formula	functional	refractive index from the HSE06 hybrid functional	birefringence Δn calculated with HSE06
CuAu-ordered In₀.₅Ga₀.₅Sb	HSE06, on the structure from HSEsol, of the electrons alone, at long wavelengths	3.703	0.008